Ti2N2BrCl in Pmm2 was studied in r2SCAN+rVV10 shifted to the HSE06 gap, where its real part of the refractive index for E ∥ a at 589 nm equals 2.76, its b-axis refractive index at 589 nm equals 3.19 and its refractive index at 589 nm for light polarized along c equals 2.46.